Calculated properties

## WB2 (tungsten boride) in R-3m, no. 166
DFT (PBEsol) results
volume of the unit cell (hexagonal axes, 18 atoms): 162.9 Å³

## ThTe2Br2 in C2/m
r²SCAN+rVV10 results
volume of the unit cell (Z = 4): 705.2 Å³

## Sc3PtNi2 intermetallic in P4/mmm, no. 123
HSE06 hybrid DFT results
volume of the unit cell (Z = 1): 98.40 Å³

## MgCd2ZnTeS3 in Cm, no. 8
PET-OMAD-S (machine-learned potential) results
volume of the unit cell: 397.9 Å³
number of formula units Z: 2

## In3P2As in C2221
PBEsol+D3 results
volume of the unit cell: 631.0 Å³
number of formula units Z: 4

## Ca2CdSe2F2 in P-4m2, no. 115
DFT-LDA results
volume of the unit cell (7 atoms): 131.4 Å³

## Pd2AgGa8 in C2/m
r2SCAN meta-GGA results
volume of the unit cell (22 atoms): 392.3 Å³

## IrCoSi4 (iridium cobalt silicide) in P4/mmm, no. 123
DFT (PBE) results
volume of the unit cell (Z = 1): 85.01 Å³
volume per atom: 14.17 Å³